First-principles data

r²SCAN gives monoclinic CaTlO₂Br [P2₁/m, #11] a me* at 8° from [101] of 0.47 m_0, an electron effective mass along b of 0.63 m_0 and a me* at 3° from [10−1] of 0.64 m_0.
r²SCAN gives monoclinic WTbN₃ [P2₁/m, #11] an electron effective mass along b of 0.82 m_0, a me* at 16° from [101] of 0.91 m_0 and a me* at 5° from [10−1] of 1.4 m_0.